First-principles data

At the HSE06 + spin-orbit coupling level, holes in Zn3TeS2 in Cc shows a 300 K Seebeck coefficient when doped to 1e+18 carriers per cubic centimeter of 466 μV/K, a 300 K Seebeck coefficient when doped to 1e+19 carriers per cubic centimeter of 275 μV/K, a 300 K Seebeck coefficient when doped to 1e+20 carriers per cubic centimeter of 128 μV/K and a 300 K Seebeck coefficient when doped to 1e+21 carriers per cubic centimeter of 45 μV/K.
At the r2SCAN meta-GGA level, the 193Ir Mössbauer spectrum of Fe5RhIr6 in Cmmm shows a mean IS (vs. metallic Ir) of 0.50 mm/s.
According to r2SCAN meta-GGA, MnPd3Zn2 in Cmmm has a N(E_F) of 0.20 per eV per atom.
At the r2SCAN with HSE06's shift level, amorphous Ga12Se53S35 (remark: a learned potential made the glass) shows an index of refraction (n) for 1550 nm light of 2.544.
According to r2SCAN+rVV10 with HSE06 band edges, interstitial O in BaBi2O4 in C2/m (in the growth that favours it most) (remark: further charges may be stable) has a defect formation energy with E_F halfway between the VBM and CBM of 1.25 eV.
According to r2SCAN meta-GGA, La8Si5Sb in I-4 has a stiffness coefficient c16 of 2.6 GPa.
According to DFT (PBEsol), Ba3SrAu2O in C2/m has a N(E) within ~0.4 eV of E_F of 0.722 states/eV per atom.
At the r2SCAN meta-GGA level, the interface between ZrCu5 and InGaAs2(001) shows an interface energy of 0.29 J m⁻².
According to RPA@r2SCAN, IrGe in P6_3mc has a total energy with respect to the Pnma structure of 663.9 meV per atom.
At the r2SCAN meta-GGA level, Mn3CoSn4 in P4/mmm shows a mean atomic volume of 19 Å3/atom.
At the r2SCAN meta-GGA level, Sc3NbN4 in I4/mmm shows an enthalpy of formation of -2.0 eV per atom.
According to r2SCAN meta-GGA, Ni2AuGa2 in P4/mbm has a bulk elastic modulus of 163 GPa.
According to derived from a search for surface states (r2SCAN), orthorhombic AgTaO3 (remark: may differ on a face or cut of like energy) has a bulk bandgap retention at the surface with a semilocal functional of 85 %.
According to r2SCAN+SOC, BaCu3In in I4mm has a N(E) within ~0.2 eV of E_F of 0.412 states/eV per atom.
According to GW (G0W0 from r2SCAN), SrSnSe2 in Cm has a calculated minimum direct energy gap of 0.92 eV, a renormalisation factor Z at the valence-band maximum of 0.76, a quasiparticle renormalization factor Z at the CBM of 0.76, a calculated electronic band gap E_g with SOC included of 0.86 eV and a calculated minimum vertical band gap in the presence of SOC of 0.86 eV.
According to r2SCAN+rVV10, Ba4PNI2 in P2/m has an E_hull of 46 meV per atom, a cohesive energy of 3.98 eV per atom, a ρ_calc of 4.94 g/cm3 and an energy of formation including the spin-orbit interaction of -1.459 eV per atom.